| formula | symmetry | theory | result |
|---|---|---|---|
| CoCuGa2 | I-4m2, no. 119 | DFT (PBEsol) | unit cell volume (8 atoms) 98.03 Å³ |
| CsCl-type ScRu | - | PET-OMATPES (a learned potential that was trained on r2SCAN), at its own relaxed structure and not DFT's | conventional cell volume 32.72 Å³; number of atoms in the cell 2 |
| MnCoCuGe2 | Pmma, no. 51 | DFT (PBEsol) | unit cell volume (10 atoms) 127.7 Å³; volume per atom 12.77 Å³ |
| Ni6Al5In4 | R3 | PET-OMat-S (machine-learned potential) | conventional cell volume (hexagonal axes) 707.3 Å³; number of atoms in the cell 45 |
| GeSi2 | P-3m1, no. 164 | MACE-MPA-0 (machine-learned potential) | unit-cell volume 127.7 Å³; number of formula units Z 2 |
| CdS | P6_3mc, no. 186 | Stillinger-Weber (force field) | unit cell volume (Z = 6) 298.0 Å³ |
| LiMgZnGa | F-43m, no. 216 | r2SCAN meta-GGA | unit-cell volume (Z = 4) 251.4 Å³; volume per atom 15.71 Å³ |
| Nb5TcNi2B6 | Cm, no. 8 | r2SCAN meta-GGA | cell volume 308.0 Å³; number of formula units Z 2; volume per atom 11.00 Å³ |
| Y2LuAlO | P4/mmm, no. 123 | DFT (PBEsol) | unit cell volume (Z = 1) 99.62 Å³; volume per atom 19.92 Å³ |
| TiTaSi2 | P-6m2 | DFT (PBEsol) | unit cell volume (4 atoms) 60.65 Å³; volume per atom 15.16 Å³ |
| L12 Pt3Zn | - | DFT (PBEsol) | cell volume V 57.93 Å³; number of atoms in the cell 4; volume per atom 14.48 Å³ |
| monoclinic Nb6C5 | - | DFT (PBEsol) | cell volume V 261.7 Å³; number of formula units Z 2 |
| GeO2 | Pa-3 | rigid-ion Morse (force field) | cell volume V (Z = 4) 107.1 Å³ |
| Li2CeN2 | P-3m1 | PET-OMat-S (machine-learned potential) | unit cell volume (Z = 1) 60.81 Å³; volume per atom 12.16 Å³ |
| ZrTe3 | P2_1/m, no. 11 | rev-vdW-DF2 | volume of the unit cell (8 atoms) 232.9 Å³ |
| CsNa2Sb | Pmmn, no. 59 | r2SCAN+rVV10 | unit cell volume (Z = 2) 304.2 Å³ |
| LaSO | Cmce, no. 64 | MACE-MPA-0 (machine-learned potential) | cell volume V (Z = 8) 471.6 Å³; volume per atom 19.65 Å³ |
| HgRuP2 | R3m, no. 160 | rev-vdW-DF2 | cell volume (hexagonal axes) 254.3 Å³; number of atoms in the cell 12 |
| AlGaN2 | Pmc21 | DFT (PBEsol) | volume of the unit cell 87.44 Å³; number of atoms in the cell 8 |
| WO3 | P-421m | r2SCAN meta-GGA | cell volume V 223.1 Å³; number of formula units Z 4 |
| Hf2Ni3CuAl2 | P3m1 | r2SCAN+rVV10 | cell volume 114.2 Å³; number of formula units Z 1; volume per atom 14.28 Å³ |
| TiCu5Au4 | C2/m | EAM (force field) | unit cell volume (Z = 2) 289.5 Å³; volume per atom 14.47 Å³ |
| ordered Cs0.8K0.2F | R-3m, no. 166 | HSE06 hybrid DFT | volume of the unit cell (hexagonal axes) 783.6 Å³; number of atoms in the cell 30; volume per atom 26.12 Å³ |
| ordered AuSn0.5Ge0.5Br3 | R-3, no. 148 | MACE-MPA-0+D3(BJ) (machine-learned potential) | volume of the unit cell (hexagonal axes, 30 atoms) 920.0 Å³ |